DFT results

- HgKAs (space group P63/mmc, No. 194): r²SCAN+rVV10 K 3p electron count per atom (filled states) 6.0, occupied K 3p band centre relative to E_F -14.59 eV, Hg 5d electron count per atom (filled states) 9.9, occupied Hg 5d band centre relative to E_F -7.58 eV, As 4s electron count per atom (filled states) 1.8, occupied As 4s band centre relative to E_F -10.63 eV
- L21 AlCrFe2: r2SCAN Fe 3d electron count per atom (filled states) 6.8, occupied Fe 3d band centre relative to E_F -2.69 eV, Cr 3d electron count per atom (filled states) 5.2, occupied Cr 3d band centre relative to E_F -2.14 eV, Al 3p electron count per atom (filled states) 2.7, occupied Al 3p band centre relative to E_F -3.65 eV
- C14H12Br2O2 (space group P-1, No. 2): r²SCAN+rVV10 C 2p electron count per atom (filled states) 2.7, VBM-referenced center of mass of the occupied C 2p partial DOS -5.01 eV, H 1s electron count per atom (filled states) 0.7, VBM-referenced center of mass of the occupied H 1s partial DOS -5.33 eV, O 2p electron count per atom (filled states) 4.5, VBM-referenced center of mass of the occupied O 2p partial DOS -4.16 eV
- Zn2K3O4 (space group C2/c, No. 15): r2SCAN K 3p electron count per atom (filled states) 5.9, occupied K 3p band centre relative to E_F -12.54 eV, Zn 3d electron count per atom (filled states) 9.9, occupied Zn 3d band centre relative to E_F -4.98 eV, O 2p electron count per atom (filled states) 5.3, occupied O 2p band centre relative to E_F -1.60 eV
- Cu2LaCaSi2 (space group P-3m1, No. 164): r2SCAN La 5d electron count per atom (filled states) 2.1, occupied La 5d band centre relative to E_F -2.34 eV, La 4f electron count per atom (filled states) 0.2, occupied La 4f band centre relative to E_F -1.42 eV, Cu 3d electron count per atom (filled states) 9.7, occupied Cu 3d band centre relative to E_F -3.16 eV
- C26H30O10 (space group P-1, No. 2): r²SCAN+rVV10 C 2p electron count per atom (filled states) 2.7, VBM-referenced center of mass of the occupied C 2p partial DOS -5.57 eV, H 1s electron count per atom (filled states) 0.7, VBM-referenced center of mass of the occupied H 1s partial DOS -5.65 eV, O 2p electron count per atom (filled states) 4.3, VBM-referenced center of mass of the occupied O 2p partial DOS -4.57 eV
- Cu2OF2 (space group Ibam, No. 72): r²SCAN+U Cu 3d electron count per atom (filled states) 9.2, VBM-referenced center of mass of the occupied Cu 3d partial DOS -3.02 eV, O 2p electron count per atom (filled states) 5.1, VBM-referenced center of mass of the occupied O 2p partial DOS -3.03 eV, F 2p electron count per atom (filled states) 5.7, VBM-referenced center of mass of the occupied F 2p partial DOS -3.20 eV
- BiAgPd2 (space group P4/mmm, No. 123): r2SCAN Pd 4d electron count per atom (filled states) 9.4, occupied Pd 4d band centre relative to E_F -2.57 eV, Ag 4d electron count per atom (filled states) 9.8, occupied Ag 4d band centre relative to E_F -4.52 eV, Bi 6s electron count per atom (filled states) 1.8, occupied Bi 6s band centre relative to E_F -10.81 eV
- Cs2ThU3O12 (space group R-3m): r2SCAN U 6d electron count per atom (filled states) 1.7, VBM-referenced center of mass of the occupied U 6d partial DOS -2.99 eV, U 5f electron count per atom (filled states) 2.4, VBM-referenced center of mass of the occupied U 5f partial DOS -1.72 eV, O 2p electron count per atom (filled states) 4.6, VBM-referenced center of mass of the occupied O 2p partial DOS -1.87 eV
- NbF5 (niobium(V) fluoride) (space group Pnma, No. 62): r²SCAN+rVV10 Nb 4d electron count per atom (filled states) 2.2, VBM-referenced center of mass of the occupied Nb 4d partial DOS -2.88 eV, F 2p electron count per atom (filled states) 5.4, VBM-referenced center of mass of the occupied F 2p partial DOS -1.45 eV
- Pt4NiSr2Si3 (space group P-4m2, No. 115): r2SCAN Ni 3d electron count per atom (filled states) 8.9, occupied Ni 3d band centre relative to E_F -1.61 eV, Pt 5d electron count per atom (filled states) 9.1, occupied Pt 5d band centre relative to E_F -4.02 eV, Si 3p electron count per atom (filled states) 3.0, occupied Si 3p band centre relative to E_F -3.90 eV
- MgIO3Cl (space group Cmce, No. 64): r²SCAN+rVV10 I 5p electron count per atom (filled states) 2.2, VBM-referenced center of mass of the occupied I 5p partial DOS -5.48 eV, Cl 3p electron count per atom (filled states) 5.7, VBM-referenced center of mass of the occupied Cl 3p partial DOS -1.12 eV, O 2p electron count per atom (filled states) 5.0, VBM-referenced center of mass of the occupied O 2p partial DOS -2.78 eV
- GaBa2SbO6 (space group Fm-3m, No. 225): r2SCAN Ba 5p electron count per atom (filled states) 5.9, VBM-referenced center of mass of the occupied Ba 5p partial DOS -9.94 eV, Ga 4s electron count per atom (filled states) 0.5, VBM-referenced center of mass of the occupied Ga 4s partial DOS -6.34 eV, Ga 4p electron count per atom (filled states) 0.8, VBM-referenced center of mass of the occupied Ga 4p partial DOS -4.17 eV
- NaCl-type thallium monobromide: r²SCAN+rVV10 Tl 6s electron count per atom (filled states) 1.9, VBM-referenced center of mass of the occupied Tl 6s partial DOS -3.94 eV, Tl 6p electron count per atom (filled states) 0.8, Br 4p electron count per atom (filled states) 5.4, VBM-referenced center of mass of the occupied Br 4p partial DOS -2.08 eV
- InSb2Se (space group R3m, No. 160): r²SCAN+rVV10 In 5s electron count per atom (filled states) 1.3, occupied In 5s band centre relative to E_F -4.99 eV, In 5p electron count per atom (filled states) 1.6, Sb 5s electron count per atom (filled states) 1.7, occupied Sb 5s band centre relative to E_F -9.08 eV, Sb 5p electron count per atom (filled states) 3.1
- LaSc3Ga4 (space group Pmma): r2SCAN Ga 4s electron count per atom (filled states) 1.2, occupied Ga 4s band centre relative to E_F -6.38 eV, Ga 4p electron count per atom (filled states) 2.3, occupied Ga 4p band centre relative to E_F -2.38 eV
- LaAu2S4O16 (space group C2/m, No. 12): r2SCAN La 5d electron count per atom (filled states) 1.0, VBM-referenced center of mass of the occupied La 5d partial DOS -6.31 eV, La 4f electron count per atom (filled states) 0.2, VBM-referenced center of mass of the occupied La 4f partial DOS -4.55 eV, Au 5d electron count per atom (filled states) 9.1, VBM-referenced center of mass of the occupied Au 5d partial DOS -4.07 eV
- VSbO5 (space group C2/c): r2SCAN O 2p electron count per atom (filled states) 4.9, VBM-referenced center of mass of the occupied O 2p partial DOS -2.26 eV
- NaCaDyF6 (space group P3): r2SCAN Dy 5d electron count per atom (filled states) 1.0, VBM-referenced center of mass of the occupied Dy 5d partial DOS -2.14 eV, F 2p electron count per atom (filled states) 5.7, VBM-referenced center of mass of the occupied F 2p partial DOS -1.17 eV
- BaZn2Sb2 (space group Pnma): r²SCAN+rVV10 Sb 5p electron count per atom (filled states) 4.7, VBM-referenced center of mass of the occupied Sb 5p partial DOS -2.80 eV
- Ca2MgPd4Si3 (space group P-4m2): r2SCAN Pd 4d electron count per atom (filled states) 9.4, occupied Pd 4d band centre relative to E_F -3.87 eV, Si 3p electron count per atom (filled states) 3.2, occupied Si 3p band centre relative to E_F -3.19 eV
- SrGeO3 (strontium metagermanate) (space group P21/c, No. 14): r2SCAN Ge 4s electron count per atom (filled states) 0.6, VBM-referenced center of mass of the occupied Ge 4s partial DOS -6.37 eV, Ge 4p electron count per atom (filled states) 1.0, VBM-referenced center of mass of the occupied Ge 4p partial DOS -3.27 eV, O 2p electron count per atom (filled states) 5.1, VBM-referenced center of mass of the occupied O 2p partial DOS -1.68 eV
- Zn5Pt (space group C2/m, No. 12): r2SCAN Pt 5d electron count per atom (filled states) 9.4, occupied Pt 5d band centre relative to E_F -3.80 eV, Zn 3d electron count per atom (filled states) 10, occupied Zn 3d band centre relative to E_F -7.93 eV
- Tl2AsF5 (space group Cmcm, No. 63): r²SCAN+rVV10 Tl 6s electron count per atom (filled states) 1.9, VBM-referenced center of mass of the occupied Tl 6s partial DOS -2.38 eV, Tl 6p electron count per atom (filled states) 0.5, VBM-referenced center of mass of the occupied Tl 6p partial DOS -3.82 eV, As 4s electron count per atom (filled states) 1.6, VBM-referenced center of mass of the occupied As 4s partial DOS -7.22 eV
- Rb3ThF7 (space group Cm): r2SCAN Rb 4p electron count per atom (filled states) 6.0, VBM-referenced center of mass of the occupied Rb 4p partial DOS -6.60 eV, Th 6d electron count per atom (filled states) 1.1, VBM-referenced center of mass of the occupied Th 6d partial DOS -1.58 eV, Th 5f electron count per atom (filled states) 0.6, VBM-referenced center of mass of the occupied Th 5f partial DOS -0.75 eV
- Ru2Mg2As (space group P4/mbm, No. 127): r2SCAN Ru 4d electron count per atom (filled states) 7.7, occupied Ru 4d band centre relative to E_F -2.44 eV, As 4s electron count per atom (filled states) 1.6, occupied As 4s band centre relative to E_F -12.56 eV, As 4p electron count per atom (filled states) 3.6, occupied As 4p band centre relative to E_F -5.03 eV
- ZnAl2O4 spinel (space group Fd-3m): r2SCAN Zn 3d electron count per atom (filled states) 9.9, VBM-referenced center of mass of the occupied Zn 3d partial DOS -3.77 eV, Al 3p electron count per atom (filled states) 0.7, VBM-referenced center of mass of the occupied Al 3p partial DOS -3.76 eV, O 2p electron count per atom (filled states) 5.2, VBM-referenced center of mass of the occupied O 2p partial DOS -2.78 eV
- YHo2K3O6 (space group C2/m, No. 12): r2SCAN O 2p electron count per atom (filled states) 5.0, VBM-referenced center of mass of the occupied O 2p partial DOS -1.08 eV
- Sn2Pd2La (space group P21/m, No. 11): r2SCAN La 5d electron count per atom (filled states) 2.0, occupied La 5d band centre relative to E_F -2.17 eV, La 4f electron count per atom (filled states) 0.2, occupied La 4f band centre relative to E_F -1.69 eV, Pd 4d electron count per atom (filled states) 9.3, occupied Pd 4d band centre relative to E_F -3.37 eV
- Sn2Au3Rb2 (space group P21/c, No. 14): r2SCAN Rb 4p electron count per atom (filled states) 6.0, occupied Rb 4p band centre relative to E_F -12.38 eV, Au 5d electron count per atom (filled states) 9.7, occupied Au 5d band centre relative to E_F -4.28 eV, Sn 5s electron count per atom (filled states) 1.6, occupied Sn 5s band centre relative to E_F -7.46 eV
- Ir3HfBa4O12 (space group R-3m, No. 166): r2SCAN O 2p electron count per atom (filled states) 5.0, occupied O 2p band centre relative to E_F -3.91 eV
- C13H14N4S (space group Pc): r²SCAN+rVV10 S 3p electron count per atom (filled states) 4.5, VBM-referenced center of mass of the occupied S 3p partial DOS -0.99 eV